DFT results

GaInO$_{3}$ (space group #148) was studied in PBE, where its cell volume V (hexagonal axes, 30 atoms) equals 347.2 Å³. zinc-blende indium(III) antimonide was studied in r2SCAN+rVV10, where its volume of the conventional unit cell equals 278.1 Å³, its number of formula units Z equals 4 and its volume per atom equals 34.76 Å³.